Al2PAs (space group P-1) was studied in PET-OMat-S (machine-learned potential), where its volume of the conventional unit cell equals 139.6 Å³, its number of formula units Z equals 2 and its volume per atom equals 17.45 Å³.